Computed values

When CaLaMg2Sn2 in P-3m1 is calculated with r2SCAN, the mean interband ε2 from 800 to 2500 nm is 19.
We ran r2SCAN on Rb3Na2ReO6 in C2/m and found that its hole mass (at 2° from [101]) is 2.3 m_e and its hole mass (along b) is 24 m_e.
When Y$_{8}$SiSe$_{3}$S$_{4}$ in R$\bar{3}$m is calculated with r2SCAN, the width of hyperbolic range is 0.00 eV and the mean interband ε2 from 800 to 2500 nm is 21.
We ran r2SCAN+rVV10 on Ge$_{2}$As$_{2}$Te$_{5}$ in P$\bar{3}$m1 and found that its lowest optical phonon at the zone centre (negative if imaginary) is -75.01 cm⁻¹.